Computed values

Cu2InAlS4 [I-4] was studied in HSE06, where its total spin moment per formula unit equals 0.00 μB.

rhombohedral lanthanum ferrite was studied in r²SCAN+rVV10, where its magnetic moment per formula unit equals 0.00 μB.

Within HSE06, FeRhPtAu5 [Pmm2] (remark: another spin order may be lower) is found to have a total spin moment per formula unit of 4.57 μB.

Within HSE06+D3, NF3 (nitrogen trifluoride) [Pnma] is found to have a magnetic moment of 0.00 μB/formula unit.

Within r²SCAN+D4, WOCl4 (tungsten oxytetrachloride) [P4] is found to have a total moment μ_tot of 0.00 μB per formula unit.

TiI2Cl [Amm2] was studied in r²SCAN+U+rVV10, where its magnetic moment per formula unit equals 0.00 μB.

Within r²SCAN, ScB (scandium monoboride) [P-6m2] (remark: the magnetic order is undecided) is found to have a net moment per formula unit of 0.33 μB.

LiMnSb [P-3m1] was studied in r²SCAN, where its magnetic moment per formula unit equals 0.00 μB.